Task: estimate the r2SCAN+U result for CaLaTi2O6 [Pc, no. 7].
Answer: formation energy -3.52 eV per atom

Task: estimate the r2SCAN result for Sr2Ga2O5 [Pbca, no. 61].
Answer: formation energy -2.60 eV per atom

Task: estimate the r2SCAN result for FeCu2 [P2_1/m, no. 11] (remark: not the ground state; doubtful: it includes the strain energy of another functional's geometry).
Answer: formation energy 0.22 eV per atom

Task: estimate the r2SCAN result for Ba3Mn4Hg2As4 [P-3m1].
Answer: formation energy -0.79 eV per atom

Q: What does r2SCAN give for Sc2Ga3Al [P6_3/mmc, no. 194]?
A: The formation energy is -0.56 eV per atom.

Task: estimate the HSE06 result for Zn2SnO4 [I-42d, no. 122].
Answer: formation energy -1.47 eV per atom

Task: estimate the PET-OMAD-S (machine-learned potential) result for Mg2ZrN2 [P-3m1, no. 164].
Answer: formation energy -1.15 eV per atom

Q: What does HSE06 give for Mo6IrRh [Pm-3, no. 200]?
A: The formation energy is -0.01 eV per atom.

Task: estimate the r2SCAN result for Na3Mg2NpO6 [C2/m, no. 12].
Answer: formation energy -2.64 eV per atom

Task: estimate the LDA result for ScAsO4 [P2/c, no. 13] (remark: doubtful: it includes the strain energy of another functional's geometry).
Answer: formation energy -2.60 eV per atom

Q: What does r2SCAN give for Hf3Al7 [C2/m, no. 12]?
A: The formation energy is -0.44 eV per atom.

Task: estimate the r2SCAN result for Mg2Ga2O5 [C2/m, no. 12].
Answer: formation energy -2.49 eV per atom